* I-4 Cu2ZnSnS4(100)/F-43m ZnS(100): r²SCAN+rVV10 minimum atom–atom distance between film and substrate 2.26 Å
* Fm-3m ScS(100) on F-43m YPtSb(110): r²SCAN+rVV10 minimum atom–atom distance between film and substrate 2.64 Å, interface dipole potential step ΔV -1.04 eV
* Fm-3m Cu(100)/P-43m Cu3TaS4(100): r²SCAN+rVV10 minimum atom–atom distance between film and substrate 2.23 Å, interface dipole potential step ΔV -0.216 eV
* P3221 SiO2(10-10) on R-3m NaN3(01-12): r²SCAN+rVV10 minimum atom–atom distance between film and substrate 1.75 Å
* P63/mmc Ru(0001)/P21/c La2SiO5(010): r²SCAN+rVV10 minimum atom–atom distance between film and substrate 2.16 Å, interface dipole potential step ΔV 1.72 eV
* I4/mcm Fe2B(101) on P-3m1 La2O2Se(01-11): r²SCAN+rVV10 minimum atom–atom distance between film and substrate 1.91 Å, interface dipole potential step ΔV 1.12 eV
* P63/mmc Co(0001) on F-43m CdS(110): r²SCAN+rVV10 minimum atom–atom distance between film and substrate 2.29 Å, interface dipole potential step ΔV 0.850 eV
* Fm-3m ErSb(100) on Fm-3m Rb2TeCl6(100): r²SCAN+rVV10 minimum atom–atom distance between film and substrate 2.48 Å, interface dipole potential step ΔV 0.43 eV
* Pm-3m RuAl(110)/Pbam Ca2SnO4(010): r²SCAN+rVV10 minimum atom–atom distance between film and substrate 1.80 Å, interface dipole potential step ΔV 0.72 eV
* Cmc21 WP2(021)/P-3m1 Ge2As2Te5(0001): r²SCAN+rVV10 minimum atom–atom distance between film and substrate 2.63 Å, interface dipole potential step ΔV 0.56 eV
* Fd-3m Ge(100) on I-42d MgGeP2(001): r²SCAN+rVV10 d_min across the interface 2.38 Å
* P-6m2 NbN(10-11)/R-3m Bi2Te3(0001): r²SCAN+rVV10 minimum atom–atom distance between film and substrate 2.78 Å